Calculated properties

r²SCAN+rVV10 run on lithium yttrium scandium telluride Li₄Y₃ScTe₈ in R3̄m finished: main component V_zz of the EFG tensor at Y = -0.56 ×10²¹ V/m², electric field gradient asymmetry η at the yttrium nucleus = 0.70, main component V_zz of the EFG tensor at Sc = -0.43 ×10²¹ V/m², electric field gradient asymmetry η at the scandium nucleus = 0.00, absolute value of eQV_zz/h at the scandium nucleus = 2.30 MHz, Sc NQR frequency ν_NQR (highest line) = 0.494 MHz
r²SCAN+U+rVV10 run on AgMnCl4 in C2/c finished: main component V_zz of the EFG tensor at Ag = -3.58 ×10²¹ V/m², electric field gradient asymmetry η at the silver nucleus = 0.58, main component V_zz of the EFG tensor at Mn = 1.76 ×10²¹ V/m², electric field gradient asymmetry η at the manganese nucleus = 0.65, absolute value of eQV_zz/h at the manganese nucleus = 14.0 MHz, Mn NQR frequency ν_NQR (highest line) = 3.94 MHz
r²SCAN run on ScZr2GaC in P4/mmm finished: main component V_zz of the EFG tensor at C = 0.52 ×10²¹ V/m², electric field gradient asymmetry η at the carbon nucleus = 0.00
r²SCAN+rVV10 run on AgRh4Te8 in F-43m finished: main component V_zz of the EFG tensor at Ag = 0.00 ×10²¹ V/m², main component V_zz of the EFG tensor at Rh = -2.01 ×10²¹ V/m², electric field gradient asymmetry η at the rhodium nucleus = 0.00
r²SCAN run on nickel aluminum silicide Ni₄AlSi in Pmc2₁ finished: main component V_zz of the EFG tensor at Al = 1.25 ×10²¹ V/m², electric field gradient asymmetry η at the aluminum nucleus = 0.27, absolute value of eQV_zz/h at the aluminum nucleus = 4.42 MHz, Al NQR frequency ν_NQR (highest line) = 1.31 MHz, main component V_zz of the EFG tensor at Si = 2.83 ×10²¹ V/m², electric field gradient asymmetry η at the silicon nucleus = 0.10
r²SCAN run on lanthanum cobalt aluminum carbide LaCo₂AlC in Cmcm finished: main component V_zz of the EFG tensor at C = -2.78 ×10²¹ V/m², electric field gradient asymmetry η at the carbon nucleus = 0.23
r²SCAN+rVV10 run on lithium cadmium indium bromide LiCdInBr₄ in P2₁/m finished: main component V_zz of the EFG tensor at Li = -0.019 ×10²¹ V/m², electric field gradient asymmetry η at the lithium nucleus = 0.99, absolute value of eQV_zz/h at the lithium nucleus = 0.018 MHz, Li NQR frequency ν_NQR (highest line) = 0.010 MHz, main component V_zz of the EFG tensor at Cd = -9.80 ×10²¹ V/m², electric field gradient asymmetry η at the cadmium nucleus = 0.41
r²SCAN+U run on CrSnGeO₆ in P4₂nm finished: main component V_zz of the EFG tensor at Cr = -9.61 ×10²¹ V/m², electric field gradient asymmetry η at the chromium nucleus = 0.28, absolute value of eQV_zz/h at the chromium nucleus = 34.8 MHz, Cr NQR frequency ν_NQR (highest line) = 17.7 MHz, main component V_zz of the EFG tensor at Sn = 5.97 ×10²¹ V/m², electric field gradient asymmetry η at the tin nucleus = 0.04
r²SCAN run on intermetallic V₃Co₃Ga₂ in Pn3̄m finished: main component V_zz of the EFG tensor at Co = -2.70 ×10²¹ V/m², electric field gradient asymmetry η at the cobalt nucleus = 0.00, absolute value of eQV_zz/h at the cobalt nucleus = 27.5 MHz, Co NQR frequency ν_NQR (highest line) = 5.88 MHz, main component V_zz of the EFG tensor at Ga = -3.43 ×10²¹ V/m², electric field gradient asymmetry η at the gallium nucleus = 0.00
r²SCAN run on La4CoIn in C2/m finished: main component V_zz of the EFG tensor at Co = -10.7 ×10²¹ V/m², electric field gradient asymmetry η at the cobalt nucleus = 0.14, absolute value of eQV_zz/h at the cobalt nucleus = 108 MHz, Co NQR frequency ν_NQR (highest line) = 23.1 MHz, main component V_zz of the EFG tensor at In = 0.99 ×10²¹ V/m², electric field gradient asymmetry η at the indium nucleus = 0.47
r²SCAN+rVV10 run on potassium lithium indium iodide KLiInI₃ in P2₁/m finished: main component V_zz of the EFG tensor at K = 0.72 ×10²¹ V/m², electric field gradient asymmetry η at the potassium nucleus = 0.35, absolute value of eQV_zz/h at the potassium nucleus = 1.04 MHz, K NQR frequency ν_NQR (highest line) = 0.532 MHz, main component V_zz of the EFG tensor at Li = -0.034 ×10²¹ V/m², electric field gradient asymmetry η at the lithium nucleus = 0.82
r²SCAN run on intermetallic Y₅Mg₄In in P4/mmm finished: main component V_zz of the EFG tensor at In = -6.62 ×10²¹ V/m², electric field gradient asymmetry η at the indium nucleus = 0.00, absolute value of eQV_zz/h at the indium nucleus = 124 MHz, In NQR frequency ν_NQR (highest line) = 20.6 MHz
r²SCAN+rVV10 run on Y6GaSe4 in Cmcm finished: main component V_zz of the EFG tensor at Ga = -2.28 ×10²¹ V/m², electric field gradient asymmetry η at the gallium nucleus = 0.60, absolute value of eQV_zz/h at the gallium nucleus = 9.42 MHz, Ga NQR frequency ν_NQR (highest line) = 4.99 MHz
r²SCAN+rVV10 run on C₁₀H₂₆IKN₂O₆ in P1̄ finished: main component V_zz of the EFG tensor at K = 1.15 ×10²¹ V/m², electric field gradient asymmetry η at the potassium nucleus = 0.35, absolute value of eQV_zz/h at the potassium nucleus = 1.68 MHz, K NQR frequency ν_NQR (highest line) = 0.858 MHz, main component V_zz of the EFG tensor at N = -0.22 ×10²¹ V/m², electric field gradient asymmetry η at the nitrogen nucleus = 0.51
r²SCAN run on intermetallic LaY₂Ni in Cmcm finished: main component V_zz of the EFG tensor at Ni = 6.09 ×10²¹ V/m², electric field gradient asymmetry η at the nickel nucleus = 0.44, absolute value of eQV_zz/h at the nickel nucleus = 23.9 MHz, Ni NQR frequency ν_NQR (highest line) = 12.3 MHz
r²SCAN run on Ca2H2(CN2) in P-3m1 finished: main component V_zz of the EFG tensor at Ca = 1.13 ×10²¹ V/m², electric field gradient asymmetry η at the calcium nucleus = 0.00, absolute value of eQV_zz/h at the calcium nucleus = 1.11 MHz, Ca NQR frequency ν_NQR (highest line) = 0.238 MHz, main component V_zz of the EFG tensor at C = -4.21 ×10²¹ V/m², electric field gradient asymmetry η at the carbon nucleus = 0.00